DFT results

When Pd8ZnAl2 (Immm) is calculated with DFT (r2SCAN), the conventional cell volume is 325.6 Å³ and the number of formula units Z is 2.
We ran DFT (PBEsol) on MgNiP (P-6m2) and found that its conventional cell volume is 43.65 Å³, its number of atoms in the cell is 3 and its volume per atom is 14.55 Å³.
When Ba5P4 (Cmce) is calculated with CHGNet 0.3.0+D3(BJ) (machine-learned potential), the conventional cell volume is 1143 Å³ and the number of formula units Z is 4.
When Ta8Nb2Pd (C2/m) is calculated with DFT (r2SCAN), the conventional cell volume (22 atoms) is 390.1 Å³.
When In2GaAlN4 (P3m1) is calculated with DFT (PBEsol), the conventional cell volume is 105.3 Å³ and the number of formula units Z is 1.
When ZnScO (P4/nmm) is calculated with DFT (r2SCAN), the conventional cell volume (6 atoms) is 94.98 Å³.
We ran r2SCAN+rVV10 on ZrSO (Pnma) and found that its conventional cell volume (Z = 4) is 196.2 Å³.
When ZrAuAl2 (P4/mmm) is calculated with DFT (r2SCAN), the conventional cell volume is 69.51 Å³, the number of formula units Z is 1 and the volume per atom is 17.38 Å³.